DFT results

Pd(111) on IrSi(011) (MnP structure) by r2SCAN+rVV10 (remark: this method failed its lab check) → work of separation 3.65 J/m², work of adhesion (at most twice the metal's surface energy) 3.65 J/m², contact angle 22 degrees
Cd2SrK2S4 in C2/m by N12-SX → theoretical band gap 2.79 eV
SrSF in Cmce by r2SCAN meta-GGA → hole mass (along c) 0.53 m_e, hole mass (along b) 0.53 m_e
Rb3SbS3 in P213 by r2SCAN+rVV10 (remark: without LO-TO splitting) → top optical phonon 342 cm-1